* CoIrPt2Si8 [R3m]: PET-OMat-S (machine-learned potential) volume of the conventional unit cell (hexagonal axes, 36 atoms) 549.2 Å³
* Pb3Bi2S6 [R-3m]: DFT-LDA volume of the conventional unit cell (hexagonal axes, Z = 3) 821.1 Å³, volume per atom 24.88 Å³
* calcium monofluoride (CaF) [P4/nmm]: r2SCAN+rVV10 volume of the conventional unit cell 85.44 Å³, number of formula units Z 2
* Hf2Se3 [P2_1/m]: r2SCAN+D3(BJ) volume of the conventional unit cell (Z = 2) 226.9 Å³, volume per atom 22.69 Å³